Calculated properties

r2SCAN + SOC run on Na2LiAlF6 [P21/c, no. 14], free carriers (electrons) finished: Seebeck coefficient at 600 K (doping 1e+18 per cm³) = -516 μV/K, Seebeck coefficient at 600 K (doping 1e+19 per cm³) = -319 μV/K, Seebeck coefficient at 600 K (doping 1e+20 per cm³) = -140 μV/K
r2SCAN + SOC run on Hg2BeTe3 [Cmc21, no. 36], hole transport (remark: The undoped crystal's own electrons and holes change the coefficient by 10 μV/K or more up to 10¹⁸ per cm³ at 900 K, and the second set's often at heavier doping and lower temperature too. Those values hang on the gap, and on giving electrons and holes the same relaxation time. r2SCAN usually makes a gap too narrow. HSE06 gives these bands a gap of 0.93 eV) finished: Seebeck coefficient at 600 K (doping 1e+18 per cm³) = 492 μV/K, Seebeck coefficient at 600 K (doping 1e+19 per cm³) = 305 μV/K, Seebeck coefficient at 600 K (doping 1e+20 per cm³) = 152 μV/K, Seebeck coefficient at 600 K (doping 1e+21 per cm³) = 46 μV/K
r2SCAN + SOC run on Ag2CdSnS4 [Pc, no. 7], free carriers (electrons) finished: Seebeck coefficient at 600 K (doping 1e+18 per cm³) = -344 μV/K, Seebeck coefficient at 600 K (doping 1e+19 per cm³) = -164 μV/K, Seebeck coefficient at 600 K (doping 1e+20 per cm³) = -54 μV/K
r2SCAN + SOC run on MgHg3Te4 [I-42m], holes (remark: The undoped crystal's own electrons and holes change the coefficient by 10 μV/K or more up to 10¹⁸ per cm³ at 300 K, up to 10¹⁹ at 600 K and up to 10¹⁹ at 900 K, and the second set's often at heavier doping and lower temperature too. Those values, of which some even have their sign reversed, hang on the gap, and on giving electrons and holes the same relaxation time. r2SCAN usually makes a gap too narrow. HSE06 gives these bands a gap of 0.54 eV) finished: Seebeck coefficient at 600 K (doping 1e+18 per cm³) = -53 μV/K, Seebeck coefficient at 600 K (doping 1e+19 per cm³) = 312 μV/K, Seebeck coefficient at 600 K (doping 1e+20 per cm³) = 176 μV/K, Seebeck coefficient at 600 K (doping 1e+21 per cm³) = 62 μV/K
HSE06 + SOC run on SrIrP [P213, no. 198], free carriers (electrons) finished: Seebeck coefficient at 600 K (doping 1e+18 per cm³) = 8 μV/K, Seebeck coefficient at 600 K (doping 1e+19 per cm³) = 8 μV/K, Seebeck coefficient at 600 K (doping 1e+20 per cm³) = 8 μV/K, Seebeck coefficient at 600 K (doping 1e+21 per cm³) = 5 μV/K
r2SCAN + SOC run on KSb(PO4)2 [R-3, no. 148], hole transport finished: Seebeck coefficient at 600 K (doping 1e+18 per cm³) = 807 μV/K, Seebeck coefficient at 600 K (doping 1e+19 per cm³) = 608 μV/K, Seebeck coefficient at 600 K (doping 1e+20 per cm³) = 410 μV/K, Seebeck coefficient at 600 K (doping 1e+21 per cm³) = 215 μV/K
HSE06 + SOC run on rhombohedral AgTaO3 [R3c, no. 161], hole transport finished: Seebeck coefficient at 600 K (doping 1e+18 per cm³) = 853 μV/K, Seebeck coefficient at 600 K (doping 1e+19 per cm³) = 655 μV/K, Seebeck coefficient at 600 K (doping 1e+20 per cm³) = 457 μV/K, Seebeck coefficient at 600 K (doping 1e+21 per cm³) = 261 μV/K
r2SCAN + SOC run on BeP2 [P21/c, no. 14], hole transport finished: Seebeck coefficient at 600 K (doping 1e+18 per cm³) = 594 μV/K, Seebeck coefficient at 600 K (doping 1e+19 per cm³) = 397 μV/K, Seebeck coefficient at 600 K (doping 1e+20 per cm³) = 204 μV/K, Seebeck coefficient at 600 K (doping 1e+21 per cm³) = 61 μV/K
HSE06 + SOC run on Suzuki-type Li6MgBr8 [Fm-3m, no. 225], free carriers (electrons) finished: Seebeck coefficient at 600 K (doping 1e+18 per cm³) = -442 μV/K, Seebeck coefficient at 600 K (doping 1e+19 per cm³) = -249 μV/K, Seebeck coefficient at 600 K (doping 1e+20 per cm³) = -90 μV/K
HSE06 + SOC run on Bi2MgHfO6 [R3, no. 146], free carriers (electrons) finished: Seebeck coefficient at 600 K (doping 1e+18 per cm³) = -640 μV/K, Seebeck coefficient at 600 K (doping 1e+19 per cm³) = -442 μV/K, Seebeck coefficient at 600 K (doping 1e+20 per cm³) = -249 μV/K, Seebeck coefficient at 600 K (doping 1e+21 per cm³) = -86 μV/K
HSE06 + SOC run on YCuZnAs2 [P3m1, no. 156], free carriers (electrons) finished: Seebeck coefficient at 600 K (doping 1e+18 per cm³) = -209 μV/K, Seebeck coefficient at 600 K (doping 1e+19 per cm³) = -406 μV/K, Seebeck coefficient at 600 K (doping 1e+20 per cm³) = -233 μV/K, Seebeck coefficient at 600 K (doping 1e+21 per cm³) = -104 μV/K
r2SCAN + SOC run on K2NiF4-type Rb2MgF4, free carriers (electrons) finished: Seebeck coefficient at 600 K (doping 1e+18 per cm³) = -498 μV/K, Seebeck coefficient at 600 K (doping 1e+19 per cm³) = -302 μV/K, Seebeck coefficient at 600 K (doping 1e+20 per cm³) = -127 μV/K
HSE06 + SOC run on Ba2BiTaO6 [C2/m], electrons finished: Seebeck coefficient at 600 K (doping 1e+18 per cm³) = -564 μV/K, Seebeck coefficient at 600 K (doping 1e+19 per cm³) = -371 μV/K, Seebeck coefficient at 600 K (doping 1e+20 per cm³) = -208 μV/K, Seebeck coefficient at 600 K (doping 1e+21 per cm³) = -93 μV/K
r2SCAN + SOC run on Sr2Cu2S3 [C2/m], holes (remark: The undoped crystal's own electrons and holes change the coefficient by 10 μV/K or more up to 10¹⁸ per cm³ at 900 K, and the second set's often at heavier doping and lower temperature too. Those values hang on the gap, and on giving electrons and holes the same relaxation time. r2SCAN usually makes a gap too narrow. HSE06 gives these bands a gap of 1.84 eV) finished: Seebeck coefficient at 600 K (doping 1e+18 per cm³) = 712 μV/K, Seebeck coefficient at 600 K (doping 1e+19 per cm³) = 514 μV/K, Seebeck coefficient at 600 K (doping 1e+20 per cm³) = 320 μV/K, Seebeck coefficient at 600 K (doping 1e+21 per cm³) = 143 μV/K
r2SCAN + SOC run on Ag2ZnScF7 [Imm2, no. 44], hole transport (remark: The holes are so heavy that they may hop rather than move in bands, which the calculation assumes) finished: Seebeck coefficient at 600 K (doping 1e+18 per cm³) = 814 μV/K, Seebeck coefficient at 600 K (doping 1e+19 per cm³) = 615 μV/K, Seebeck coefficient at 600 K (doping 1e+20 per cm³) = 416 μV/K, Seebeck coefficient at 600 K (doping 1e+21 per cm³) = 214 μV/K
r2SCAN + SOC run on SrO3 [Aea2], electrons finished: Seebeck coefficient at 600 K (doping 1e+18 per cm³) = -626 μV/K, Seebeck coefficient at 600 K (doping 1e+19 per cm³) = -428 μV/K, Seebeck coefficient at 600 K (doping 1e+20 per cm³) = -238 μV/K, Seebeck coefficient at 600 K (doping 1e+21 per cm³) = -99 μV/K
r2SCAN + SOC run on SrSn4Te5 [Immm, no. 71], hole transport (remark: The undoped crystal's own electrons and holes change the coefficient by 10 μV/K or more up to 10¹⁸ per cm³ at 600 K and up to 10¹⁹ at 900 K, and the second set's often at heavier doping and lower temperature too. Those values hang on the gap, and on giving electrons and holes the same relaxation time. r2SCAN usually makes a gap too narrow. HSE06 gives these bands a gap of 0.48 eV) finished: Seebeck coefficient at 600 K (doping 1e+18 per cm³) = 324 μV/K, Seebeck coefficient at 600 K (doping 1e+19 per cm³) = 257 μV/K, Seebeck coefficient at 600 K (doping 1e+20 per cm³) = 160 μV/K, Seebeck coefficient at 600 K (doping 1e+21 per cm³) = 58 μV/K
HSE06 + SOC run on Al(TeO3)F [P21/c, no. 14], hole transport finished: Seebeck coefficient at 600 K (doping 1e+18 per cm³) = 722 μV/K, Seebeck coefficient at 600 K (doping 1e+19 per cm³) = 523 μV/K, Seebeck coefficient at 600 K (doping 1e+20 per cm³) = 327 μV/K, Seebeck coefficient at 600 K (doping 1e+21 per cm³) = 147 μV/K
HSE06 + SOC run on Sr3SiO5 [P4/ncc, no. 130], free carriers (electrons) finished: Seebeck coefficient at 600 K (doping 1e+18 per cm³) = -469 μV/K, Seebeck coefficient at 600 K (doping 1e+19 per cm³) = -274 μV/K, Seebeck coefficient at 600 K (doping 1e+20 per cm³) = -112 μV/K
r2SCAN + SOC run on ordered Ga0.5Al0.5P [P-4m2, no. 115], free carriers (electrons) finished: Seebeck coefficient at 600 K (doping 1e+18 per cm³) = -615 μV/K, Seebeck coefficient at 600 K (doping 1e+19 per cm³) = -418 μV/K, Seebeck coefficient at 600 K (doping 1e+20 per cm³) = -228 μV/K, Seebeck coefficient at 600 K (doping 1e+21 per cm³) = -85 μV/K
r2SCAN + SOC run on Tm2O2S [P-3m1, no. 164], hole transport finished: Seebeck coefficient at 600 K (doping 1e+18 per cm³) = 672 μV/K, Seebeck coefficient at 600 K (doping 1e+19 per cm³) = 475 μV/K, Seebeck coefficient at 600 K (doping 1e+20 per cm³) = 282 μV/K, Seebeck coefficient at 600 K (doping 1e+21 per cm³) = 111 μV/K
r2SCAN + SOC run on Ca4MgF10 [I4/m, no. 87], free carriers (electrons) finished: Seebeck coefficient at 600 K (doping 1e+18 per cm³) = -511 μV/K, Seebeck coefficient at 600 K (doping 1e+19 per cm³) = -314 μV/K, Seebeck coefficient at 600 K (doping 1e+20 per cm³) = -136 μV/K
HSE06 + SOC run on CdZn4Te4Se [Imm2], holes finished: Seebeck coefficient at 600 K (doping 1e+18 per cm³) = 550 μV/K, Seebeck coefficient at 600 K (doping 1e+19 per cm³) = 355 μV/K, Seebeck coefficient at 600 K (doping 1e+20 per cm³) = 177 μV/K, Seebeck coefficient at 600 K (doping 1e+21 per cm³) = 55 μV/K
r2SCAN + SOC run on Na2P2S6 [P21/m, no. 11], hole transport finished: Seebeck coefficient at 600 K (doping 1e+18 per cm³) = 774 μV/K, Seebeck coefficient at 600 K (doping 1e+19 per cm³) = 575 μV/K, Seebeck coefficient at 600 K (doping 1e+20 per cm³) = 377 μV/K, Seebeck coefficient at 600 K (doping 1e+21 per cm³) = 181 μV/K